crystal  symmetry  system  functional  remark  result
ordered Hf0.5Zr0.5Ir3  P4/mmm, #123  W on the Zr site (WZr), 1 in 4  HSE  doubtful: it includes the strain energy of another functional's geometry  substitutional energy 1.3 eV
NaRhSe2  R-3m  -  DD-RSH-CAM  -  computed min. direct gap 1.942 eV